First-principles data

## La5ZnIn4 (P4/mmm)
r2SCAN meta-GGA results
ΔE_hull: 18 meV/atom
cohesive energy Ec: 3.65 eV/atom
DOS at EF: 0.61 per eV per atom
band-structure Sommerfeld coefficient γ_band: 14.3 mJ/(mol K²)
density: 6.73 g cm⁻³